Simulation summary

LaAuIn (Pnma) by r²SCAN -> energy above hull 33 meV/atom, cohesive energy 4.08 eV/atom, states at Fermi level 0.77 per eV per atom, unenhanced Sommerfeld coefficient 5.46 mJ/(mol K²), density 9.73 g/cm³, formation energy with spin-orbit coupling -0.857 eV/atom
Sc5Pt2Sb (I4/mcm) by r²SCAN -> energy above hull 24 meV/atom, cohesive energy 5.30 eV/atom, states at Fermi level 0.65 per eV per atom, unenhanced Sommerfeld coefficient 12.16 mJ/(mol K²), density 7.25 g/cm³, formation energy with spin-orbit coupling -1.044 eV/atom
La2PdAu3Si4 (P-4m2) by r²SCAN -> energy above hull 36 meV/atom, cohesive energy 4.82 eV/atom, states at Fermi level 0.41 per eV per atom, unenhanced Sommerfeld coefficient 9.6 mJ/(mol K²), density 9.32 g/cm³, formation energy with spin-orbit coupling -0.758 eV/atom
amorphous Ni68Si27Ta5 by r²SCAN (remark: a learned potential made the glass) -> vibrational entropy at 300 K 3.36 k_B per atom, zero-point energy 41.9 meV/atom
Cu3Mo2O8(OH)2 (P-1) by r²SCAN -> vibrational entropy (50 K) 31 J/(mol K), vibrational entropy (100 K) 97 J/(mol K), vibrational entropy (200 K) 228 J/(mol K), vibrational entropy (298 K) 335 J/(mol K), vibrational entropy (600 K) 570 J/(mol K), vibrational entropy (1000 K) 765 J/(mol K)
Y2AgIn (P4/mmm) by r²SCAN -> energy above hull 12 meV/atom, cohesive energy 3.86 eV/atom, states at Fermi level 0.63 per eV per atom, unenhanced Sommerfeld coefficient 5.92 mJ/(mol K²), density 6.58 g/cm³
Pd2AuCoSn4 (P-3m1) by PBEsol+DMFT -> electronic heat capacity coefficient γ 14.240 mJ/(mol K²)
CoPdAu2Sn4 (C2/m) by PBEsol+DMFT -> electronic heat capacity coefficient γ 12.192 mJ/(mol K²)